GGA-PBEsol run on AgCdGaTe3 (Cm) finished: cell volume = 376.3 Å³, number of formula units Z = 2, volume per atom = 31.35 Å³